{"formula": "tetragonal AgCd₂InS₄", "sg": "I-42m, #121", "case": "F at the S position, in the growth that favours it most", "xc": "r2SCAN+rVV10 with HSE06 band edges", "formation energy with Fermi level at valence band top (charge +1) [eV]": 0.28, "formation energy with Fermi level at valence band top (charge -1) [eV]": 3.42}
{"formula": "triclinic Ca₄TiN₄", "sg": "P-1, #2", "case": "H interstitial, in the growth that favours it most", "xc": "r2SCAN with HSE06 band edges", "remark": "further charges may be stable", "formation energy with Fermi level at valence band top (charge +1) [eV]": -0.82, "formation energy with Fermi level at valence band top (charge -1) [eV]": 1.99}
{"formula": "Ca3N2", "sg": "R-3c", "case": "Si on N's site, in the growth that favours it most", "xc": "r2SCAN with HSE06 band edges", "formation energy with Fermi level at valence band top (charge +3) [eV]": 3.90, "formation energy with Fermi level at valence band top (charge +2) [eV]": 4.42, "formation energy with Fermi level at valence band top (charge 0) [eV]": 5.48, "formation energy with Fermi level at valence band top (charge -1) [eV]": 6.67}
{"formula": "tetragonal Ca₄Bi₂O", "sg": "I4/mmm, #139", "case": "C at the Bi position, in the growth that favours it most", "xc": "r2SCAN+rVV10 with HSE06 band edges", "formation energy with Fermi level at valence band top (charge 0) [eV]": 3.00, "formation energy with Fermi level at valence band top (charge -1) [eV]": 3.01}
{"formula": "monoclinic ZrO₂", "case": "C at the O position, site 4e at 0.05 0.76 0.02, in the growth that favours it most", "xc": "r2SCAN with HSE06 band edges", "formation energy with Fermi level at valence band top (charge +4) [eV]": -6.20, "formation energy with Fermi level at valence band top (charge +3) [eV]": -3.86, "formation energy with Fermi level at valence band top (charge +1) [eV]": 1.65, "formation energy with Fermi level at valence band top (charge 0) [eV]": 4.46, "formation energy with Fermi level at valence band top (charge -1) [eV]": 7.24, "formation energy with Fermi level at valence band top (charge -2) [eV]": 10.07}
{"formula": "hexagonal CaCuAs", "sg": "P6₃/mmc, #194", "case": "Li at the Ca position, in the growth that favours it most", "xc": "r2SCAN with HSE06 band edges", "remark": "Its formation energy is below zero at every Fermi level, so either the crystal takes up this defect in bulk, or a competing phase that would limit it isn't listed", "formation energy with Fermi level at valence band top (charge 0) [eV]": -0.13, "formation energy with Fermi level at valence band top (charge -1) [eV]": -0.12}
{"formula": "InGa3As4", "sg": "P-43m", "case": "interstitial Ga, in the growth that favours it most", "xc": "r2SCAN+rVV10 with HSE06 band edges", "remark": "further charges may be stable", "formation energy with Fermi level at valence band top (charge +3) [eV]": 1.99, "formation energy with Fermi level at valence band top (charge +2) [eV]": 1.97, "formation energy with Fermi level at valence band top (charge +1) [eV]": 2.03, "formation energy with Fermi level at valence band top (charge 0) [eV]": 3.02}
{"formula": "trigonal ordered Mg₀.₅Cd₀.₅Te", "sg": "P3m1, #156", "case": "Al at the Mg position, in the growth that favours it most", "xc": "r2SCAN+rVV10 with HSE06 band edges", "formation energy with Fermi level at valence band top (charge +1) [eV]": -1.02, "formation energy with Fermi level at valence band top (charge 0) [eV]": 1.17, "formation energy with Fermi level at valence band top (charge -1) [eV]": 3.45}
{"formula": "6H-Ba₄Ta₂O₉", "sg": "P6₃/m, #176", "case": "Cl at the O position, site 12i at 0.11 0.36 0.61, in the growth that favours it most", "xc": "r2SCAN with HSE06 band edges", "remark": "further charges may be stable", "formation energy with Fermi level at valence band top (charge 0) [eV]": 2.29, "formation energy with Fermi level at valence band top (charge -1) [eV]": 7.12}
{"formula": "rhombohedral SrLaSbTe", "sg": "R3m, #160", "case": "Sr monovacancy, in the growth that favours it most", "xc": "r2SCAN+rVV10 with HSE06 band edges", "formation energy with Fermi level at valence band top (charge +4) [eV]": 2.69, "formation energy with Fermi level at valence band top (charge +3) [eV]": 2.23, "formation energy with Fermi level at valence band top (charge +2) [eV]": 1.93, "formation energy with Fermi level at valence band top (charge +1) [eV]": 2.66, "formation energy with Fermi level at valence band top (charge 0) [eV]": 2.98, "formation energy with Fermi level at valence band top (charge -2) [eV]": 3.19}
{"formula": "wurtz-stannite Cu₂CdSiSe₄", "case": "Cu monovacancy, in the growth that favours it most", "xc": "r2SCAN with HSE06 band edges", "formation energy with Fermi level at valence band top (charge 0) [eV]": 0.72, "formation energy with Fermi level at valence band top (charge -1) [eV]": 0.79}
{"formula": "monoclinic Ag₂CdGeTeSe₃", "sg": "Cm, #8", "case": "Te monovacancy, in the growth that favours it most", "xc": "r2SCAN+rVV10 with HSE06 band edges", "remark": "further charges may be stable", "formation energy with Fermi level at valence band top (charge 0) [eV]": 1.48}
{"formula": "2H-MoS₂", "sg": "P6₃/mmc, #194", "case": "Mg interstitial, in the growth that favours it most", "xc": "r2SCAN+rVV10 with HSE06 band edges", "remark": "further charges may be stable", "formation energy with Fermi level at valence band top (charge +2) [eV]": 0.23, "formation energy with Fermi level at valence band top (charge +1) [eV]": 1.40, "formation energy with Fermi level at valence band top (charge 0) [eV]": 2.78}
{"formula": "thenardite-type Ag₂SO₄", "case": "F at the O position, in the growth that favours it most", "xc": "r2SCAN with HSE06 band edges", "formation energy with Fermi level at valence band top (charge +1) [eV]": -0.23, "formation energy with Fermi level at valence band top (charge -1) [eV]": 3.25}
{"formula": "kesterite Ag₂ZnSnS₄", "case": "antisite Ag on the Zn sublattice, in the growth that favours it most", "xc": "r2SCAN with HSE06 band edges", "remark": "further charges may be stable", "formation energy with Fermi level at valence band top (charge 0) [eV]": 0.44, "formation energy with Fermi level at valence band top (charge -1) [eV]": 1.12}
{"formula": "Ga4SnS7", "sg": "Pc", "case": "S on Sn's site, in the growth that favours it most", "xc": "r2SCAN with HSE06 band edges", "formation energy with Fermi level at valence band top (charge +2) [eV]": 1.53, "formation energy with Fermi level at valence band top (charge +1) [eV]": 1.55, "formation energy with Fermi level at valence band top (charge 0) [eV]": 1.92, "formation energy with Fermi level at valence band top (charge -1) [eV]": 3.70, "formation energy with Fermi level at valence band top (charge -2) [eV]": 5.09}